{"formula": "orthorhombic As2PdSr", "sg": "Cmcm, No. 63", "xc": "DFT (r2SCAN)", "volume of the conventional unit cell (16 atoms) [Å³]": 354.1}
{"formula": "monoclinic CdCu2GeO4", "sg": "P2/c, No. 13", "xc": "DFT (r2SCAN)", "volume of the conventional unit cell (16 atoms) [Å³]": 197.1, "volume per atom [Å³]": 12.32}
{"formula": "orthorhombic AlNi4Sc", "sg": "Cmmm, No. 65", "xc": "DFT (r2SCAN)", "volume of the conventional unit cell (Z = 2) [Å³]": 155.9}
{"formula": "B1 IK", "xc": "vdW-DF3-opt2", "volume of the conventional unit cell [Å³]": 340.8, "number of atoms in the cell": 8}
{"formula": "Ni2S3", "sg": "R-3", "xc": "MACE-MPA-0 (machine-learned potential)", "volume of the conventional unit cell (hexagonal axes, Z = 6) [Å³]": 468.4, "volume per atom [Å³]": 15.61}
{"formula": "cubic perovskite H3MgRb", "xc": "PET-MAD-S 1.6 (machine-learned potential)", "volume of the conventional unit cell (5 atoms) [Å³]": 68.23}
{"formula": "tetragonal La2O5Pd", "sg": "I4/m, No. 87", "xc": "DFT (r2SCAN)", "volume of the conventional unit cell [Å³]": 482.2, "number of atoms in the cell": 32}
{"formula": "orthorhombic BiCsOSe", "sg": "Cmc21, No. 36", "xc": "hybrid DFT (HSE06)", "volume of the conventional unit cell (Z = 4) [Å³]": 497.1}